Within r2SCAN+rVV10, orthorhombic Bi2In2Y5 (space group #64) is found to have a states at the Fermi level per eV per atom of its element (Y 4d) of 0.64, a states at the Fermi level per eV per atom of its element (In 5s) of 0.006, a states at the Fermi level per eV per atom of its element (In 5p) of 0.079, a states at the Fermi level per eV per atom of its element (Bi 6s) of 0.004 and a states at the Fermi level per eV per atom of its element (Bi 6p) of 0.027.

amorphous Ge9Se81S10 was studied in r2SCAN with HSE06's shift (remark: a learned potential made the glass), where its refractive index at 1550 nm equals 2.553.

monoclinic Sn4IrRh3 (space group #6) was studied in r2SCAN, where its interband ε2 (3 eV) equals 9.4 and its interband ε2 (5 eV) equals 11.

Within r2SCAN, A15 Nb3Pb (space group Pm-3n) is found to have a net moment of 0.00 μB per atom.

hexagonal Zn3Pt2NiLa3 (space group #189) was studied in r2SCAN, where its electrons per atom (filled shells, La 5d) equals 2.4, its band centre from the Fermi level (filled shells, La 5d) equals -2.60 eV, its electrons per atom (filled shells, La 4f) equals 0.2, its band centre from the Fermi level (filled shells, La 4f) equals -2.15 eV, its electrons per atom (filled shells, Ni 3d) equals 9.0 and its band centre from the Fermi level (filled shells, Ni 3d) equals -1.64 eV.

The (010) surface of CaGeO3 wollastonite (space group P-1) (ending in Ge over CaO) was studied in r2SCAN, where its surface energy equals 1.07 J/m².

Within r2SCAN+rVV10, amorphous B0.7Si0.3O1.65 (remark: a learned potential made the glass) is found to have a Cahill-Pohl minimum thermal conductivity at 300 K of 0.86 W/(m K), a Cahill-Pohl minimum thermal conductivity at high temperature of 0.94 W/(m K), a longitudinal speed of sound of 4.35 km/s and a transverse speed of sound of 2.59 km/s.

tetragonal In4Pt (space group #139) was studied in r2SCAN, where its states at the Fermi level equals 0.42 per eV per atom.

Within Boltzmann equation in r2SCAN, monoclinic BeSiPON3 (space group #11) (temperature: 300, grain: 20) is found to have a mean lattice thermal conductivity at 300 K by the Boltzmann equation in r2SCAN of 125.82 W/(m K), a lattice thermal conductivity in its worst direction at 300 K by the Boltzmann equation in r2SCAN of 70.07 W/(m K), a ratio of the best direction's lattice thermal conductivity to the worst's at 300 K by the Boltzmann equation in r2SCAN of 3.16, a mean width of the phonons, as a share of their frequency, at 300 K by the Boltzmann equation in r2SCAN of 0.25 %, a share of the lattice thermal conductivity that is tunnelling between modes at 300 K by the Boltzmann equation in r2SCAN of 0.17 % and a mean lattice thermal conductivity in r2SCAN at 300 K in grains of 20 nm of 22.1 W/(m K).

Within r2SCAN, cubic Zr2NiS4 (space group #227) is found to have an electrons per atom (filled shells, Ni 3d) of 8.9, a band centre from the Fermi level (filled shells, Ni 3d) of -1.11 eV, an electrons per atom (filled shells, Zr 4d) of 2.7, an electrons per atom (filled shells, S 3p) of 4.6 and a band centre from the Fermi level (filled shells, S 3p) of -4.20 eV.

Within HSE06, trigonal Ga3CuSc2 (space group #156) is found to have a lowest optical phonon at the zone centre (negative if imaginary) of 120.0 cm⁻¹.

Within strained cells' levels (r2SCAN, without spin-orbit coupling), Y5ScN6 (space group C2/m) is found to have a holes' deformation potential of 3.4 eV.

Within r2SCAN+rVV10, rhombohedral InTeS2 (space group #166) is found to have a states at Fermi level with spin-orbit coupling of 0.35 per eV per atom.

Rb2Tb2PuS6 (space group C2/m) was studied in r2SCAN+rVV10, where its net moment without 4f moments equals 0.00 μB per formula unit.

K2TlZn2F7 (space group I4/mmm) was studied in r2SCAN, where its hole mass (in the ab plane) equals 1.1 m_e.

Within r2SCAN+SOC, cubic RhFe4Ti (space group #216) is found to have an orbital moments (spins along a, Ti) of -0.035 μB, an orbital moments (spins along a, Fe) of 0.049 μB and an orbital moments (spins along a, Rh) of 0.092 μB.

Within r2SCAN, monoclinic ordered Cu2Ga0.5Al0.5 (space group #12) is found to have an elastic constant (C46) of 0.7 GPa.

Within r2SCAN, hexagonal Mn3Mo2Si (space group #194) is found to have a net moment of 0.00 μB per atom.

triclinic MoPrO4Br (space group #2) was studied in r2SCAN, where its bulk modulus equals 52 GPa.

Within r2SCAN shifted to the HSE06 gap, tetragonal Ca3BN3 (space group #123) is found to have a computed onset above band gap of 0.92 eV, an onset of direct absorption at 10 per μm of 2.86 eV, a direct absorption at 589 nm of 0.090 per μm and an efficiency of an ideal solar cell 0.5 μm thick by direct absorption of 11.2 %.

orthorhombic CoMn (space group #51) (under an applied pressure of 4 GPa) was studied in PBEsol, where its density of states within about 0.2 eV of the Fermi level equals 0.952 states/eV per atom and its mean Fermi velocity equals 2.850 10⁵ m/s.

rhombohedral In2ScRbBr6 (space group #148) was studied in r2SCAN+rVV10 shifted to the HSE06 gap, where its refractive index at 589 nm (across c) equals 2.05 and its refractive index at 589 nm (along c) equals 2.07.

Within r2SCAN shifted to the HSE06 gap+SOC, orthorhombic BiAgCa2S4 (space group #42) is found to have a refractive index at long wavelengths of 3.18, an electronic permittivity of 10.1, a refractive index at 589 nm of 3.25, a birefringence at long wavelengths of 0.351, a birefringence at 589 nm of 0.199 and an onset of direct absorption at 1 per μm of 0.79 eV.

hexagonal Gd3WO9B (space group #173) was studied in r2SCAN, where its Curie Weiss temperature equals -0.97 K.

tetragonal BS (space group #87) was studied in r2SCAN, where its energy of formation equals -0.44 eV per atom.

The V_H defect in cubic RuYNaH6 (space group #216) was studied in r2SCAN with HSE06 band edges, where its zero phonon line (electron capture at charge +1) equals 2.08 eV, its relaxation energy (electron capture at charge +1) equals 0.58 eV, its mean phonon energy (electron capture at charge +1) equals 104 meV, its classical barrier to nonradiative capture (electron capture at charge +1) equals 0.99 eV, its emission peak if radiative (electron capture at charge +1) equals 1.51 eV and its emission width at 300 K (electron capture at charge +1) equals 0.59 eV.

The Al_Si defect in hafnon (HfSiO4) was studied in DD-RSH-CAM (remark: further charges may be stable), where its zero phonon line (electron capture at charge 0) equals 6.93 eV, its relaxation energy (electron capture at charge 0) equals 1.59 eV, its mean phonon energy (electron capture at charge 0) equals 59 meV, its lower bound on the Huang Rhys factor (electron capture at charge 0) equals 26.7, its classical barrier to nonradiative capture (electron capture at charge 0) equals 4.50 eV and its emission peak if radiative (electron capture at charge 0) equals 5.35 eV.

rhombohedral Al6ZnPdSr2 (space group #148) was studied in r2SCAN, where its resistivity times mean free path along worst axis equals 36.9 ×10⁻¹⁶ Ω m².

rhombohedral Rh3Sr (space group #166) was studied in r2SCAN, where its volume equals 18.3 Å³ per atom.

monoclinic ZrSrSi2O7 (space group #14) (calculated at 600 K) was studied in r2SCAN, where its frequency below which heat is carried in 100 nm grains (50%) equals 60 cm-1 and its frequency below which heat is carried in 100 nm grains (90%) equals 252 cm-1.

Within r2SCAN, orthorhombic PtSc3 (space group #63) is found to have a net spin moment (with spin-orbit coupling) of 1.31 μB per formula unit.

C15 NbCo2 (space group Fd-3m) was studied in r2SCAN (remark: without LO-TO splitting), where its top optical phonon equals 366 cm⁻¹.